Calculated properties

crystal  space group  case  functional  remark  result  experiment
TlPt2S3  P-3m1  -  DFT (r2SCAN)  -  electron DOS effective mass 1.7 m₀; CB effective density of states at 300 K 5.7e+19 cm⁻³; gap to the next-higher conduction band 0.37 eV; hole effective mass 0.66 m₀; m<sub>dh</sub>* 1.8 m₀; effective density of states in the valence band at 300 K 6.2e+19 cm⁻³  -
SrCa2(TeO3)3  P21  -  DFT (r2SCAN)  -  hole effective mass m<sub>h</sub>* at 19° from the (100) normal 3.0 m₀; hole effective mass along the b axis 5.7 m₀; hole effective mass at 19° from the c axis 9.1 m₀  -
LaMnSb3  Pbcm  -  r2SCAN+rVV10  -  total DOS at the Fermi energy calculated with SOC 0.33 per eV per atom  -
CoRu  Pmma  -  DFT (r2SCAN)  -  density of electronic states at ε<sub>F</sub> 0.98 per eV per atom  -
LiN<sub>2</sub>Ta  I-42d  -  MS-B86bl  -  calculated energy gap 2.29 eV  -
MgPd4Ag4  I4/mmm  -  DFT (r2SCAN)  -  Bader partial charge averaged over Mg sites 1.60 e; Bader partial charge averaged over Pd sites -0.29 e; Bader partial charge averaged over Ag sites -0.11 e  -
Ni<sub>4</sub>Sr<sub>3</sub>  P31m  -  r2SCAN+rVV10  -  formation energy 0.04 eV per atom  -
AgAuSc<sub>2</sub>  Fm-3m  -  DFT (r2SCAN)  -  average atomic basin volume of scandium from Bader analysis 11.5 Å^3; average atomic basin volume of silver from Bader analysis 25.1 Å^3; average atomic basin volume of gold from Bader analysis 30.2 Å^3  -
HfZrO4  -  In migration by the interstitial mechanism, ordered ferroelectric, charge +1  RPA+ on r2SCAN's orbitals  this method missed its lab check  ΔE<sub>m</sub> ([1 0 0] direction) 1.43 eV  -
CuGaO<sub>4</sub>Pt  Imma  -  DFT (r2SCAN)  -  energy offset between the first and second valence bands 0.00 eV  -
tetragonal thallium monoselenide  -  -  r2SCAN+rVV10, corrected for spin-orbit coupling  -  formation energy -0.33 eV per atom  formation enthalpy = -61.3 kJ/mol (298 K)
HoYN2  R-3m  -  DFT (r2SCAN)  -  mean atomic volume 14.5 Å³/atom  -